Calculated properties

Hf6Co7Al16 [Fm-3m]; r2SCAN; energy above hull 0.0 meV/atom; cohesive energy 4.97 eV/atom; states at Fermi level 0.56 per eV per atom; unenhanced Sommerfeld coefficient 38.0 mJ/(mol K²); density 7.50 g/cm³; formation energy with spin-orbit coupling -0.537 eV/atom
CaLaInGa [F-43m, no. 216]; r2SCAN; energy above hull 99 meV/atom; cohesive energy 3.38 eV/atom; states at Fermi level 0.63 per eV per atom; unenhanced Sommerfeld coefficient 5.96 mJ/(mol K²); density 5.42 g/cm³
IrAl<sub>3</sub> [P6<sub>3</sub>/mmc, no. 194]; r2SCAN; energy above hull 0.0 meV/atom; cohesive energy 5.22 eV/atom; states at Fermi level 0.22 per eV per atom; unenhanced Sommerfeld coefficient 2.08 mJ/(mol K²); density 7.42 g/cm³; formation energy with spin-orbit coupling -0.735 eV/atom
SrNi<sub>4</sub>Sn<sub>6</sub> [I-42m, no. 121]; r2SCAN; energy above hull 95 meV/atom; cohesive energy 3.86 eV/atom; states at Fermi level 0.54 per eV per atom; unenhanced Sommerfeld coefficient 14.0 mJ/(mol K²); density 7.83 g/cm³; formation energy with spin-orbit coupling -0.221 eV/atom
Mg12In3Ga [P4/mmm]; r2SCAN; energy above hull 12 meV/atom; cohesive energy 2.01 eV/atom; states at Fermi level 0.38 per eV per atom; unenhanced Sommerfeld coefficient 14.2 mJ/(mol K²); density 3.38 g/cm³
Fe<sub>3</sub>Pd<sub>6</sub>Pt [P2<sub>1</sub>/m, no. 11]; r2SCAN; energy above hull 68 meV/atom; cohesive energy 4.55 eV/atom; states at Fermi level 0.54 per eV per atom; unenhanced Sommerfeld coefficient 12.7 mJ/(mol K²); density 11.53 g/cm³; formation energy with spin-orbit coupling -0.123 eV/atom
La<sub>4</sub>AsN<sub>2</sub> [Cmcm, no. 63]; r2SCAN; energy above hull 61 meV/atom; cohesive energy 5.38 eV/atom; states at Fermi level 0.49 per eV per atom; unenhanced Sommerfeld coefficient 8.12 mJ/(mol K²); density 6.78 g/cm³
CaMnPd<sub>6</sub> [P4/mmm, no. 123]; r2SCAN; energy above hull 40 meV/atom; cohesive energy 4.17 eV/atom; states at Fermi level 0.77 per eV per atom; unenhanced Sommerfeld coefficient 14.56 mJ/(mol K²); density 9.51 g/cm³
Cs<sub>2</sub>Pb<sub>2</sub>PaS<sub>6</sub> [C2/m, no. 12]; r²SCAN+rVV10; energy above hull 78 meV/atom; cohesive energy 4.25 eV/atom; states at Fermi level 0.48 per eV per atom; unenhanced Sommerfeld coefficient 12.5 mJ/(mol K²); density 5.13 g/cm³; formation energy with spin-orbit coupling -1.206 eV/atom
Nb<sub>2</sub>V<sub>4</sub>Ga<sub>3</sub>C<sub>3</sub> [C2/c, no. 15]; r2SCAN; energy above hull 3 meV/atom; cohesive energy 5.83 eV/atom; states at Fermi level 0.55 per eV per atom; unenhanced Sommerfeld coefficient 15.6 mJ/(mol K²); density 6.99 g/cm³
NiGeAs4 [P21/c]; r2SCAN; energy above hull 97 meV/atom; cohesive energy 3.41 eV/atom; states at Fermi level 0.25 per eV per atom; unenhanced Sommerfeld coefficient 3.54 mJ/(mol K²); density 6.63 g/cm³
ZrV<sub>2</sub>B<sub>6</sub> [P6/mmm, no. 191]; r2SCAN; energy above hull 89 meV/atom; cohesive energy 6.58 eV/atom; states at Fermi level 0.40 per eV per atom; unenhanced Sommerfeld coefficient 8.46 mJ/(mol K²); density 5.43 g/cm³